DFT results

Task: estimate the r2SCAN result for PbSn$_3$Si$_2$ [I$\bar{4}$m2].
Answer: unit cell volume (Z = 2) 366.9 Å³

Q: What does r2SCAN give for CuLa$_2$Ge$_6$ [Amm2]?
A: The unit cell volume (18 atoms) is 386.6 Å³.

Task: estimate the r2SCAN result for Nb$_2$ON$_2$F [Cmmm].
Answer: unit cell volume 142.6 Å³ and number of atoms in the cell 12

Task: estimate the LDA result for PbSnSeTe [P4/mmm].
Answer: unit cell volume (Z = 1) 117.4 Å³ and volume per atom 29.35 Å³

Task: estimate the HISS result for Mn$_4$Be$_3$Si$_3$O$_{12}$Se [P$\bar{4}$3n] (remark: not the ground state).
Answer: volume of the unit cell (46 atoms) 577.4 Å³

Task: estimate the PBEsol result for WNb$_2$ [I4/mmm].
Answer: unit-cell volume (Z = 2) 100.8 Å³ and volume per atom 16.80 Å³

Task: estimate the r2SCAN result for CdHgZnTe3 [Cm].
Answer: unit cell volume (12 atoms) 395.3 Å³

Q: What does PBEsol give for Pt$_2$Hf$_3$ [P$\bar{3}$m1]?
A: The volume of the conventional unit cell (5 atoms) is 102.5 Å³.

Task: estimate the LDA result for InBiGaAlSb4 [I-4].
Answer: cell volume (16 atoms) 523.8 Å³ and volume per atom 32.74 Å³

Q: What does PET-OMAD-S (machine-learned potential) give for TiZr [P4/mmm]?
A: The unit-cell volume is 38.63 Å³, the number of formula units Z is 1 and the volume per atom is 19.31 Å³.

Task: estimate the r2SCAN result for GaHg$_2$AgTe$_4$ [I$\bar{4}$2m].
Answer: cell volume V (16 atoms) 528.8 Å³

Task: estimate the PBEsol result for B$_2$NP [R3m].
Answer: unit cell volume (hexagonal axes) 207.9 Å³ and number of atoms in the cell 24

Q: What does r2SCAN give for Sc$_4$CsSbS$_4$ [P$\bar{6}$m2]?
A: The cell volume is 222.9 Å³ and the number of formula units Z is 1.

Task: estimate the PBEsol result for Ni$_2$La$_3$B$_2$N$_3$ [I4/mmm].
Answer: unit-cell volume 274.2 Å³ and number of formula units Z 2

Task: estimate the PET-OMat-S (machine-learned potential) result for FeNi [R$\bar{3}$m].
Answer: cell volume V (hexagonal axes, Z = 3) 67.31 Å³

Task: estimate the MACE-MPA-0 (machine-learned potential) result for Co3FeSi4 [R3].
Answer: unit cell volume (hexagonal axes) 256.3 Å³ and number of formula units Z 3

Q: What does r2SCAN give for NaCaGdF6 [P3]?
A: The conventional cell volume (Z = 1) is 111.6 Å³.

Task: estimate the r2SCAN+rVV10 result for Bi$_2$TeI [R$\bar{3}$m].
Answer: volume of the conventional unit cell (hexagonal axes, 24 atoms) 907.7 Å³

Task: estimate the r2SCAN result for Al$_3$Sr$_4$Ba$_2$Sb$_3$O$_{18}$ [I4/mmm].
Answer: cell volume 723.0 Å³ and number of atoms in the cell 60

Task: estimate the PET-OMat-S (machine-learned potential) result for Sn$_2$Ag$_3$Au$_3$ [Pm].
Answer: unit cell volume (Z = 1) 157.1 Å³

Task: estimate the LDA result for Au$_2$MgCa [P4/mmm].
Answer: cell volume V (4 atoms) 76.95 Å³

Q: What does r2SCAN give for AuIr$_2$Y$_3$Mg$_3$ [P$\bar{6}$2m]?
A: The unit cell volume (Z = 1) is 189.4 Å³.

Task: estimate the HSE06 result for HgLi$_2$SiS$_3$Se [Cm].
Answer: unit cell volume 342.3 Å³ and number of formula units Z 2

Task: estimate the LDA result for PbSi$_7$ [Cmm2].
Answer: volume of the unit cell (Z = 2) 370.7 Å³

Q: What does PBEsol give for C40 CrSi2 [P6222]?
A: The unit-cell volume is 104.3 Å³, the number of atoms in the cell is 9 and the volume per atom is 11.59 Å³.

Task: estimate the PBEsol result for AgCoFeV [Pmmm] (remark: doubtful).
Answer: volume of the unit cell 49.46 Å³ and number of formula units Z 1

Q: What does r2SCAN+D3 give for MAX-phase chromium aluminium carbide?
A: The unit cell volume (Z = 2) is 88.72 Å³.

Q: What does PET-OMAD-S (machine-learned potential) give for Sn4SiGeP8 [Pm]?
A: The cell volume V is 346.7 Å³ and the number of formula units Z is 1.

Q: What does r2SCAN give for tetragonal AuCsI$_3$ [I4/mmm]?
A: The unit cell volume (20 atoms) is 855.8 Å³.

Q: What does r2SCAN+U give for La4NiO8 [Cmmm]?
A: The conventional cell volume is 358.5 Å³ and the number of formula units Z is 2.

Q: What does r2SCAN give for Hg6S3Se2Te [P-4m2]?
A: The unit-cell volume (12 atoms) is 344.1 Å³.

Task: estimate the BLYP result for defect chalcopyrite HgGa2Se4 [I-4].
Answer: volume of the unit cell (Z = 2) 411.5 Å³ and volume per atom 29.39 Å³